Simulation summary

## BaHgSi (space group P6_3/mmc)
LDA results
cell volume per atom: 27.2 Å³/atom

## Ti2TaSn (space group Cmcm), Sn-119 Moessbauer spectrometry
r²SCAN results
isomer shift (IS) at the Sn site relative to CaSnO3 or SnO2: 1.47 mm/s
Sn Mössbauer ΔEQ: 0.14 mm/s
EFG tensor eigenvalue Vzz for Sn: -1.54 ×10²¹ V/m²
η of the EFG at Sn: 0.72

## BaMoO3 (space group P4/mmm)
r²SCAN+U results
average Bader volume of Ba: 21.0 Å³
average Bader volume of Mo: 10.3 Å³
average Bader volume of O: 12.2 Å³

## ilmenite-type cadmium titanate
r²SCAN results
frequency of the strongest Raman-active phonon: 318 cm^-1
area fraction of the most intense Raman line in per cent: 27
absolute Raman efficiency of the dominant peak: 580 ×10⁻⁹ per cm per sr
total Raman efficiency S_tot: 2100 ×10⁻⁹ per cm per sr
directionally averaged high-frequency permittivity: 5.18

## low-temperature monoclinic barium bismuthate (space group P2_1/c), N_O, site 4e at 0.19 0.25 0.46, in the growth that favours it most
r²SCAN with HSE06 band edges results
remark: further charges may be stable
formation energy (charge +1, Fermi level at VBM): 3.94 eV
formation energy (charge -1, Fermi level at VBM): 4.99 eV

## Hg2GaBr (space group P2_1/m)
r²SCAN+rVV10 results
CIE L*: 78
color coordinate a*: -5
b*: 3
colour coordinate C* (CIELAB): 6

## Re2CoGa (space group F-43m)
r²SCAN results
crystal density: 15.17 g/cc
mean nearest-neighbour (NN) spacing: 2.611 Å
a-axis length: 6.031 Å
⟨d⟩ from the Re site to its 8 NNs: 2.611 Å

## NaPtPuO6 (space group P-31c)
r²SCAN results
μ0M: 0.095 T

## TbZn2PN4 (space group I-42m)
r²SCAN results
cell volume per atom: 11.3 Å³/atom

## ThCd2Sn (space group P4/mmm)
r²SCAN results
average Bader volume of Th: 25.3 Å³
average Bader volume of Cd: 24.4 Å³
average Bader volume of Sn: 29.5 Å³

## BaAu2AgZn2 (space group P-3m1)
WC results
enthalpy of formation: -0.38 eV/atom

## InNbO3 (space group R-3), valence-band holes
r²SCAN+SOC results
remark: The undoped crystal's own electrons and holes change the coefficient by 10 μV/K or more up to 10¹⁸ per cm³ at 900 K, and the second set's often at heavier doping and lower temperature too. Those values hang on the gap, and on giving electrons and holes the same relaxation time. r2SCAN usually makes a gap too narrow. HSE06 gives these bands a gap of 1.53 eV
thermoelectric power at 900 K and a carrier density of 1e+18 cm⁻³: 523 μV/K
thermoelectric power at 900 K and a carrier density of 1e+19 cm⁻³: 371 μV/K
thermoelectric power at 900 K and a carrier density of 1e+20 cm⁻³: 186 μV/K
thermoelectric power at 900 K and a carrier density of 1e+21 cm⁻³: 59 μV/K

## BaSrBiSbO6 (space group R3)
r²SCAN results
refractive index for light polarized perpendicular to the c axis: 2.203
refractive index for polarisation parallel to the c-axis: 2.138

## CrFeCo2 (space group Imm2)
r²SCAN results
highest spin moment in any atom-centred sphere: 2.92 Bohr magnetons

## rutile vanadium dioxide (space group P4_2/mnm), +1.2% shear strain between [110] and [001]
r²SCAN results
density of states N(E) averaged over approximately EF ± 0.2 eV: 0.458 states/eV per atom
spin polarization ratio near the Fermi energy: 100 %
maximum spin magnetic moment on a single atom: 1.118 Bohr magnetons
strain-induced change in total energy: 0.571 meV atom⁻¹
shear stress τ: 1.559 GPa

## La2WTe6O18 (space group P3c1)
r²SCAN+rVV10 results
enthalpy of formation: -1.88 eV/atom